DFT results

Formula, Space group, Method, Result
Ni2ZnAs2, I4/mmm, r2SCAN+rVV10, volume of the unit cell 146.2 Å³; number of formula units Z 2
BaAlSiF, P4/nmm, PET-MAD-S 1.6 (machine-learned potential), volume of the unit cell 174.0 Å³; number of atoms in the cell 8
ScAlGeO, R-3m, r2SCAN, "volume of the unit cell (hexagonal axes, 24 atoms) 389.4 Å³"
tetragonal barium titanate, -, PBEsol, volume of the unit cell 63.28 Å³; number of atoms in the cell 5
XeF3, P21/c, HSE06+D3, volume of the unit cell 318.4 Å³; number of formula units Z 4
Ho3N2Se, P-3m1, r2SCAN, volume of the unit cell 101.6 Å³; number of formula units Z 1; volume per atom 16.94 Å³
Cu2MoO4, P-1, r2SCAN, volume of the unit cell (Z = 4) 346.6 Å³
Cs2CoSeSF, Cm, r2SCAN, volume of the unit cell 279.1 Å³; number of formula units Z 2; volume per atom 23.26 Å³
Au2Al3O6, P-62m, r2SCAN, volume of the unit cell (22 atoms) 255.6 Å³; volume per atom 11.62 Å³
BiSeBr (bismuth selenobromide), Pnma, r2SCAN+rVV10, volume of the unit cell (Z = 4) 392.8 Å³
GaTeCl, P1, r2SCAN+D4, volume of the unit cell 356.4 Å³; number of atoms in the cell 12; volume per atom 29.70 Å³
Mg2CdP2, P3m1, PET-OMat-S (machine-learned potential), volume of the unit cell 101.0 Å³; number of formula units Z 1
AgAsS, Pnma, r2SCAN, volume of the unit cell (12 atoms) 281.0 Å³; volume per atom 23.42 Å³
AlInN2, P-4m2, SOGGA11, volume of the unit cell 51.18 Å³; number of formula units Z 1
Tl2PbTeO8, P2/m, r2SCAN, volume of the unit cell (Z = 1) 164.4 Å³
Al4AuCu, I422, HSE06, volume of the unit cell 193.4 Å³; number of formula units Z 2
Nb3TiC2Sn2, P3m1, PET-OMAD-S (machine-learned potential), volume of the unit cell (Z = 1) 122.2 Å³
B2 LuIr, Pm-3m, HSE06+D3, volume of the unit cell 35.68 Å³; number of atoms in the cell 2
Mg3WON3, Pm-3m, r2SCAN, volume of the unit cell (8 atoms) 75.92 Å³
CsKMoBr6, F-43m, LDA+U, volume of the unit cell 1048 Å³; number of formula units Z 4
Ca2Pd5Ga4, Fmmm, r2SCAN, volume of the unit cell (44 atoms) 827.6 Å³
orthorhombic MgGeN2, Pna21, r2SCAN, volume of the unit cell (16 atoms) 187.8 Å³
BaSr2, I4/mmm, r2SCAN, volume of the unit cell 354.2 Å³; number of formula units Z 2
AlB2-type HfB2, P6/mmm, r2SCAN, volume of the unit cell 29.57 Å³; number of formula units Z 1; volume per atom 9.858 Å³
Sn2GeSi3N8, Pm, PBE, volume of the unit cell 177.0 Å³; number of formula units Z 1
ZrTaNbN3, Imm2, PET-OMat-S (machine-learned potential), volume of the unit cell (12 atoms) 136.0 Å³; volume per atom 11.33 Å³
NbZrTaSe6, P3m1, PBE, volume of the unit cell 191.1 Å³; number of formula units Z 1
Zn9O8(OH)F, C2, HSE06+D3, volume of the unit cell 915.2 Å³; number of formula units Z 4
ordered CuIn0.5Ga0.5W2O8, C2, PBEsol, volume of the unit cell 532.3 Å³; number of atoms in the cell 48
Sr4V2O4(Se2O5)(SeO3)4, Fdd2, HSE06, volume of the unit cell 4113 Å³; number of formula units Z 8
AgNiF6, P-1, r2SCAN, volume of the unit cell (16 atoms) 193.6 Å³
NaPt2BeAs, I4/mmm, r2SCAN+rVV10, volume of the unit cell 317.0 Å³; number of formula units Z 4